Calculated properties

[PET-OMat-S (machine-learned potential)] TiPdGe in P-6m2: cell volume (Z = 1) = 46.90 Å³, volume per atom = 15.63 Å³
[PW91] CuTaO3 in Cmcm (remark: doubtful: it relaxed to a cell whose proportions differ from the given one's by over 8%): unit-cell volume = 311.0 Å³, number of formula units Z = 4
[DFT (PBEsol)] Zn6S2Te3Se in Cm, No. 8: volume of the conventional unit cell (24 atoms) = 575.8 Å³
[r²SCAN+U] CsKUF6 in P312, No. 149: unit cell volume = 224.1 Å³, number of atoms in the cell = 9
[r²SCAN+rVV10] MnSnO4 in I4_1md, No. 109: cell volume = 253.9 Å³, number of atoms in the cell = 24
[PET-OMat-S (machine-learned potential)] SbPSe in P4/nmm: conventional cell volume (6 atoms) = 141.9 Å³
[HSE06 hybrid DFT] LaBiScAlO6 in R3: unit cell volume (hexagonal axes) = 361.9 Å³, number of formula units Z = 3
[r2SCAN meta-GGA] C15 NbCo2 in Fd-3m: volume of the conventional unit cell = 296.8 Å³, number of atoms in the cell = 24, volume per atom = 12.37 Å³